MACE-MPA-0+D3(BJ) (machine-learned potential) gives an ultrathin sheet of berndtite (stannic sulfide) [P3̄m1] (4-layer slab) a cleaving energy of 0.35 J/m2.
PBE gives ThCoP [I4₁md] a net magnetization of 0.00 Bohr magnetons per atom.